Simulation summary

When tetragonal intermetallic Pt$_4$Cu$_3$Al [I4/mmm] is calculated with EAM (force field) (remark: doubtful: it relaxed to a cell whose proportions differ from the given one's by over 8%), the polycrystalline shear modulus in the Voigt-Reuss-Hill approximation is 54.74 GPa, the E$_{VRH}$ is 150.0 GPa, the elastic stiffness constant C$_{11}$ is 248.9 GPa, the elastic stiffness constant C$_{12}$ is 173.4 GPa, the elastic stiffness constant C$_{13}$ is 171.6 GPa and the elastic stiffness constant C$_{33}$ is 214.9 GPa.

When tetragonal intermetallic CrNi$_8$ [I4/mmm] is calculated with MEAM (force field), the polycrystalline shear modulus in the Voigt-Reuss-Hill approximation is 85.75 GPa, the E$_{VRH}$ is 223.0 GPa, the elastic stiffness constant C$_{11}$ is 327.8 GPa, the elastic stiffness constant C$_{12}$ is 77.50 GPa, the elastic stiffness constant C$_{13}$ is 152.8 GPa and the elastic stiffness constant C$_{33}$ is 252.4 GPa.

When cubic intermetallic NbAg$_7$ [Fm-3m] is calculated with PET-OMat-S (machine-learned potential), the polycrystalline shear modulus in the Voigt-Reuss-Hill approximation is 24.16 GPa, the E$_{VRH}$ is 66.79 GPa, the elastic stiffness constant C$_{11}$ is 111.8 GPa, the elastic stiffness constant C$_{12}$ is 86.15 GPa, the elastic stiffness constant C$_{44}$ is 36.90 GPa and the ν$_H$ is 0.382.

We ran PET-OMat-S (machine-learned potential) on LuMgTi4Co6 [I4/mmm] and found that its polycrystalline shear modulus in the Voigt-Reuss-Hill approximation is 56.74 GPa, its E$_{VRH}$ is 148.7 GPa, its elastic stiffness constant C$_{11}$ is 211.2 GPa, its elastic stiffness constant C$_{12}$ is 88.14 GPa, its elastic stiffness constant C$_{13}$ is 95.60 GPa and its elastic stiffness constant C$_{33}$ is 195.0 GPa.